Ag3Cu2NiBi2 (space group R3m) by DFT (r2SCAN) -> conventional cell volume (hexagonal axes) 431.8 Å³, number of formula units Z 3
Ti₂CN (space group R-3m, No. 166) by DFT-PBEsol -> conventional cell volume (hexagonal axes) 230.6 Å³, number of atoms in the cell 24